Within r2SCAN+U, Cs2K2Ti3F12 in C2/m, #12 is found to have a unit cell volume of 602.3 Å³ and a number of atoms in the cell of 38.
Pb2Ge3C in Cm, #8 was studied in PET-OMAD-S (machine-learned potential), where its unit cell volume equals 285.1 Å³ and its number of atoms in the cell equals 12.
Within DFT-r2SCAN, ZnWN2 in P63/mmc, #194 is found to have a unit cell volume (8 atoms) of 78.62 Å³.
Within r2SCAN+U, HgMnF6 in R-3, #148 is found to have a unit cell volume (hexagonal axes) of 318.7 Å³ and a number of atoms in the cell of 24.
Within DFT-PBEsol, Y4CNO2 in I4/mmm, #139 is found to have a unit cell volume (Z = 2) of 228.6 Å³ and a volume per atom of 14.29 Å³.
Within MACE-MPA-0 (machine-learned potential), InGaPAs in R3m is found to have a unit cell volume (hexagonal axes) of 303.7 Å³, a number of atoms in the cell of 12 and a volume per atom of 25.31 Å³.
Within DFT-r2SCAN, Mn2GeSe4 in I-42m (remark: not the ground state) is found to have a unit cell volume (Z = 2) of 376.7 Å³.
NaLa2S3 in Immm, #71 was studied in r2SCAN+rVV10, where its unit cell volume equals 299.2 Å³, its number of atoms in the cell equals 12 and its volume per atom equals 24.93 Å³.
Within PET-MAD-S 1.6+D3(BJ) (machine-learned potential), SrTiO3 in P21/m, #11 is found to have a unit cell volume of 162.3 Å³ and a number of atoms in the cell of 10.
Within SevenNet-l3i5 (machine-learned potential), Zr4PtGa3 in P4/mmm (remark: doubtful: it relaxed to a cell whose proportions differ from the given one's by over 8%) is found to have a unit cell volume (Z = 1) of 151.0 Å³.
RhCo2 in P-3m1, #164 was studied in DFT-PBE, where its unit cell volume equals 36.75 Å³ and its number of formula units Z equals 1.
Within vdW-DF2, NiAs-type SnCu in P63/mmc, #194 is found to have a unit cell volume of 88.24 Å³ and a number of formula units Z of 2.
Within optB88-vdW, LaAg in Cmcm is found to have a unit cell volume (8 atoms) of 227.7 Å³.
Within r2SCAN+rVV10, ScBN2 in P-6m2, #187 is found to have a unit cell volume of 43.95 Å³ and a number of formula units Z of 1.
K3Ta2O7 in I4/mmm, #139 was studied in DFT-r2SCAN, where its unit cell volume (Z = 2) equals 347.3 Å³.
Within r2SCAN+D4, Li2HfN2 in P-3m1, #164 is found to have a unit cell volume (5 atoms) of 49.05 Å³.
LuCo4B4 in P42/nmc, #137 was studied in DFT-r2SCAN, where its unit cell volume (18 atoms) equals 169.2 Å³ and its volume per atom equals 9.400 Å³.
Within DFT-PBEsol, Pb2Sn2SeTe3 in R-3m, #166 is found to have a unit cell volume (hexagonal axes, 24 atoms) of 742.1 Å³.
Within PET-OMat-S (machine-learned potential), Sc2TeSeH2 in P-6m2, #187 is found to have a unit cell volume (6 atoms) of 92.30 Å³.
Within DFT-PBEsol, β-Co2As2O7 (remark: doubtful: it relaxed to a cell whose proportions differ from the given one's by over 8%) is found to have a unit cell volume of 254.7 Å³, a number of atoms in the cell of 22 and a volume per atom of 11.58 Å³.
LaRh2Pb2 in P4/nmm, #129 was studied in DFT-r2SCAN, where its unit cell volume equals 232.4 Å³ and its number of formula units Z equals 2.
Ti2GeO in R3m, #160 was studied in N12, where its unit cell volume (hexagonal axes) equals 148.3 Å³ and its number of formula units Z equals 3.
Al2InGaTe2SeS in Cm, #8 was studied in r2SCAN+D3(BJ), where its unit cell volume equals 462.0 Å³ and its number of formula units Z equals 2.
Ti3HfCu2 in P4/mmm, #123 was studied in optPBE-vdW, where its unit cell volume (6 atoms) equals 98.49 Å³.
AlGaAs2 in Pmn21, #31 was studied in DFT-PBE, where its unit cell volume (8 atoms) equals 192.5 Å³.
rutile-type WO2 was studied in DFT-PBE, where its unit cell volume (6 atoms) equals 67.74 Å³ and its volume per atom equals 11.29 Å³.
Within r2SCAN+rVV10, Ta2Ti3Mn in R-3m, #166 is found to have a unit cell volume (hexagonal axes, 18 atoms) of 285.0 Å³.
Within r2SCAN+U+rVV10, Tl2CuHgBr6 in C2/m is found to have a unit cell volume (20 atoms) of 612.0 Å³.
MgHgS2 in Pmn21, #31 was studied in r2SCAN+SOC, where its unit cell volume equals 192.9 Å³ and its number of formula units Z equals 2.
Within DFT-PBE, tetragonal ZrAl3 (remark: doubtful: it relaxed to a cell whose proportions differ from the given one's by over 8%) is found to have a unit cell volume of 279.2 Å³ and a number of atoms in the cell of 16.
Pb3Mg3SSe5 in P3m1, #156 was studied in SevenNet-0 (machine-learned potential), where its unit cell volume equals 297.3 Å³ and its number of atoms in the cell equals 12.
Li4HgAs2 in Pmma was studied in DFT-r2SCAN, where its unit cell volume (Z = 2) equals 243.5 Å³.